- TaW₃ (No. 12): r2SCAN net magnetic moment 0.00 μB per formula unit
- RaBaCu₄As₄ (No. 99): r2SCAN net magnetic moment 0.00 μB per formula unit
- Ba₃CaRh₂O₉ (No. 15): r2SCAN net magnetic moment 4.00 μB per formula unit
- Re₃BC (No. 63): r2SCAN net magnetic moment 0.00 μB per formula unit
- Ac₂GeCl₂ (No. 164): r2SCAN+rVV10 net magnetic moment 0.00 μB per formula unit
- CePO4 (P6222): r2SCAN+U (remark: the magnetic order is undecided) net magnetic moment 0.33 μB per formula unit
- NiTa₂O₆ (No. 136): LDA (remark: other calculations of this phase find no net moment) net magnetic moment 2.00 μB per formula unit
- MnO (No. 131): RPBE+U (remark: not the ground state) net magnetic moment 4.94 μB per formula unit